Calculated properties

With r²SCAN, we obtain for TiMnAs2 (P-3m1) a relative change in magnetic moment per unit volumetric strain, (dM/M)/(dV/V) of 0.72 and an inverse volume compressibility of 89.2 GPa.
Calculations on VMnAlC (No. 164) with r²SCAN yield a relative change in magnetic moment per unit volumetric strain, (dM/M)/(dV/V) of 0.76.